tetragonal Ag2BeSnSe4 (I-4, No. 82) / DFT (r2SCAN) / refractive indices for light polarised (across c) 2.877 / refractive indices for light polarised (along c) 2.879
orthorhombic Mg3Sn2O7 (Cmc2_1, No. 36) / DFT (r2SCAN) / refractive indices for light polarised (along a) 1.888 / refractive indices for light polarised (along b) 1.906 / refractive indices for light polarised (along c) 1.902
BiGaO3 (R3c) / DFT (r2SCAN) / refractive indices for light polarised (across c) 2.370 / refractive indices for light polarised (along c) 2.304
Mg2InPN4 (Pmn21) / DFT (r2SCAN) / refractive indices for light polarised (along a) 2.251 / refractive indices for light polarised (along b) 2.069 / refractive indices for light polarised (along c) 2.175
orthorhombic Ba2YInTe5 (Cmc2_1, No. 36) / r2SCAN and r2SCAN+rVV10 / refractive indices for light polarised (along a) 2.820 / refractive indices for light polarised (along b) 2.653 / refractive indices for light polarised (along c) 2.773